Calculated properties

Crystal & Method & Remark & Result \\
\hline
body-centered tetragonal In(101) on hcp Tl(10-10) & r²SCAN+rVV10 & - & work of interfacial separation 0.878 J m-2; shortest distance across the interface 3.05 angstrom; work function of the film minus that of the substrate 0.375 eV \\
tetragonal AlGaAs2(100) [zincblende (110)] on tetragonal AlInAs2(100) [zincblende (110)] & r²SCAN+rVV10 & - & work of separation (WoS) 1.89 J m-2; minimum film–substrate interatomic distance 2.46 angstrom; interfacial dipole step Δ_dip -0.04 eV \\
Ru(0001)/Ti-terminated Ti2AlC(0001) interface & r²SCAN+rVV10 & this method failed its lab check & work of separation (WoS) 5.66 J m-2; work of adhesion Wad (at most 2γ_metal) 5.66 J m-2; wetting angle 42 degrees \\
Li(110)/Ta2C(01−11) interface & r²SCAN+rVV10 & - & work of separation (WoS) 2.13 J m-2; work of adhesion Wad (at most 2γ_metal) 1.10 J m-2; wetting angle 0 degrees; interfacial spacing d 2.15 angstrom \\